HSE06 predicts that the interface of Ge on Si0.25Ge0.75(001) (remark: the alloy is an ordered stand-in) has a valence band offset of Ge with respect to Si$_{0.25}$Ge$_{0.75}$ of 0.21 eV and a conduction band offset of Ge with respect to Si$_{0.25}$Ge$_{0.75}$ of 0.06 eV.